MgMnVO4 in C2221, No. 20 was studied in r²SCAN+U, where its maximum spin moment within an atomic sphere equals 4.00 μB and its ΔE (lowest non-altermagnetic order minus lowest altermagnetic order) equals -9.5 meV per magnetic atom.

AlPu3S6 in Cmc21, No. 36 was studied in r2SCAN meta-GGA, where its maximum spin moment within an atomic sphere equals 4.73 μB and its ΔE (lowest non-altermagnetic order minus lowest altermagnetic order) equals -11 meV per magnetic atom.